LuOBr (lutetium oxybromide), nanosheet, bilayer, 180° twist, Br on top of O by r²SCAN+D4 => calculated band gap 4.2 eV
NaInTe2 [P-3m1] by PBE0 => calculated band gap 1.6 eV